First-principles data

ordered Sn0.5Ge0.5Te in R3m, No. 160, 2D form, 1 ML; r²SCAN+rVV10; mean distance to the nearest neighbour: 2.847 Å; height between the outermost atoms: 5.463 Å; lattice constant a: 4.122 Å
SrMnPdAs2 (strontium manganese palladium arsenide) in I-4m2, No. 119, (100) surface plane, 4.2 Å slab; PBEsol; mean distance to the nearest neighbour: 2.529 Å; distance between the film's outermost nuclei: 5.282 Å; shortest distance between two atoms: 2.382 Å
Ta5W3 intermetallic in R32, No. 155, uniaxial [0001] strain of +2%, laterally clamped; r2SCAN; mean distance to the nearest neighbour: 2.691 Å; shortest distance from W to its first shell of neighbours: 2.618 Å; longest distance from W to its first shell of neighbours: 3.264 Å
NiRhF6 (nickel rhodium fluoride) in R-3, No. 148, (10-10) surface plane, 4.3 Å slab; r2SCAN; mean distance to the nearest neighbour: 1.888 Å; distance between the film's outermost nuclei: 4.796 Å; shortest distance between two atoms: 1.759 Å
TaVGa2 intermetallic in Amm2, No. 38, under biaxial strain of +1.6% in the (001) plane, other dimensions fixed; r2SCAN; mean distance to the nearest neighbour: 2.509 Å; shortest distance from V to its first shell of neighbours: 2.583 Å; longest distance from V to its first shell of neighbours: 3.372 Å
LuInSn2 in P4/nmm, +4.5% shear strain between [110] and [001]; r2SCAN; mean distance to the nearest neighbour: 3.092 Å; shortest distance from Sn to its first shell of neighbours: 3.090 Å; longest distance from Sn to its first shell of neighbours: 3.491 Å
chalcopyrite AlCuTe2, under biaxial strain of +3% in the (100) plane, other dimensions fixed; HSE06; mean distance to the nearest neighbour: 2.669 Å; shortest distance from Te to its first shell of neighbours: 2.666 Å; longest distance from Te to its first shell of neighbours: 2.677 Å
NbCo intermetallic in Pnma, No. 62, (001) surface plane, 7.5 Å slab; r2SCAN; mean distance to the nearest neighbour: 2.414 Å; distance between the film's outermost nuclei: 5.833 Å; shortest distance between two atoms: 2.318 Å
SrPt2CuSi2, (10-10) film, about 11 Å thick (on the ordered crystal's own axes), with Co for the outermost Pt; PBEsol; mean distance to the nearest neighbour: 2.483 Å; height between the outermost atoms: 9.496 Å; distance from a replaced site to the nearest atom of the rest of the film: 2.151 Å
Mn4FeNi5 in P4/mmm, (101) surface, 10.7 Å film; r2SCAN; mean distance to the nearest neighbour: 2.461 Å; distance between the film's outermost nuclei: 10.79 Å; shortest distance between two atoms: 2.402 Å
Zr2HfSiO8 in P-42m, No. 111, in the HfZr2TiO8 lattice; r2SCAN; mean distance to the nearest neighbour: 1.911 Å; mean distance from the Si site to its 4 nearest neighbours: 1.679 Å
Ta2Al intermetallic in I4/mcm, No. 140, (101) surface plane, 9.9 Å slab; r2SCAN; mean distance to the nearest neighbour: 2.654 Å; distance between the film's outermost nuclei: 8.502 Å; shortest distance between two atoms: 2.576 Å